Compound; Functional; Remark; Result
ZrSi₂(010)/Bi(011̄2); r2SCAN+rVV10; -; "work of separation 1.72 J/m²; shortest distance across 2.80 Å; contact potential 0.17 eV"
Sr(0001)/Al(111); r2SCAN+rVV10; -; "work of separation 1.48 J/m²; shortest distance across 3.13 Å; contact potential -1.33 eV"
InAs(111)A/BaAl₂O₄(0001); r2SCAN+rVV10; -; "work of separation 0.993 J/m²; shortest distance across 2.18 Å; interface dipole 2.20 eV"
Al(001) on AlF₃(011̄2); r2SCAN+rVV10; this method failed a lab check: a work of adhesion's change between two substrates; "work of separation 0.380 J/m²; work of adhesion (at most twice the metal's surface energy) 0.380 J/m²; contact angle 133 degrees"
rhombohedral CuAlO₂(011̄2)/WSe₂(0001); r2SCAN+rVV10; -; "work of separation 0.453 J/m²; shortest distance across 3.04 Å; interface dipole 0.0866 eV"
ScVO₄(100)/Pd₃P₂S₈(0001); r2SCAN+rVV10; -; "work of separation 0.142 J/m²; shortest distance across 2.91 Å; interface dipole 0.675 eV"
ZrGeTe₄(010)/SrZn₂P₂(0001); r2SCAN+rVV10; -; "work of separation 0.292 J/m²; shortest distance across 2.79 Å; interface dipole -0.401 eV"
Pm-3m HoTl(110) on Pca21 ZrO2(110); r2SCAN+rVV10; this method failed a lab check: work of separation; work of separation 2.66 J/m²
SnO(001)/CaWO₄(001); r2SCAN+rVV10; -; "work of separation 0.47 J/m²; shortest distance across 3.13 Å; interface dipole -0.25 eV"
Sb₂Te(0001)/NdZn(110); r2SCAN+rVV10; -; "work of separation 1.74 J/m²; shortest distance across 2.64 Å; contact potential 1.06 eV"
CrO₂(100)/Cu₂SnTe₃(010); r2SCAN+rVV10; -; "work of separation 0.784 J/m²; shortest distance across 1.91 Å; contact potential 1.82 eV"
ScAl₃(110)/CaO(100); r2SCAN+rVV10; this method failed a lab check: work of separation; work of separation 0.94 J/m²
ZnO(0001)A/YOF(0001); r2SCAN+rVV10; -; "work of separation 1.05 J/m²; shortest distance across 2.15 Å; interface dipole 0.602 eV"
Re(0001)/CuInSe₂(101); r2SCAN+rVV10; this method failed a lab check: work of separation; work of separation 1.83 J/m²
FeCo(110)/trigonal Si₃N₄(101̄0); r2SCAN+rVV10; this method failed a lab check: work of separation; work of separation 2.37 J/m²
P-3m1 Ta2C(01-11) on P42/mnm SnO2(101); r2SCAN+rVV10; this method failed a lab check: work of separation; work of separation 4.07 J/m²
PrMg(111)/cubic ZrO₂(111); r2SCAN+rVV10; this method failed a lab check: work of separation; work of separation 1.23 J/m²
TlInTe₂(211)/BaAu₂O₄(101); r2SCAN+rVV10; -; "work of separation 1.52 J/m²; shortest distance across 2.02 Å; interface dipole 0.52 eV"
Sb₂Te₃(0001)/BiOCl(001); r2SCAN+rVV10; -; "work of separation 0.25 J/m²; shortest distance across 3.62 Å; interface dipole -0.05 eV"
Nb₃Si(120)/Si(100); r2SCAN+rVV10; this method failed a lab check: work of separation; work of separation 3.24 J/m²
Nb(110) on TiAl-ended Ti₃AlN(111); r2SCAN+rVV10; -; "work of separation 4.58 J/m²; work of adhesion (at most twice the metal's surface energy) 4.58 J/m²; contact angle 32.2 degrees; spacing 2.30 Å"
Cu(111) on LaInO₃(100); r2SCAN+rVV10; this method failed a lab check: a work of adhesion's change between two substrates; "work of separation 1.33 J/m²; work of adhesion (at most twice the metal's surface energy) 1.33 J/m²; contact angle 106 degrees"
CuAu₃(100)/Pt₂Si₃(101̄0); r2SCAN+rVV10; -; "work of separation 2.55 J/m²; shortest distance across 2.26 Å; contact potential 0.03 eV"
cubic ZrO₂(111)/InSe(0001) (P6̄m2); r2SCAN+rVV10; -; "work of separation 0.26 J/m²; shortest distance across 3.22 Å; interface dipole 0.01 eV"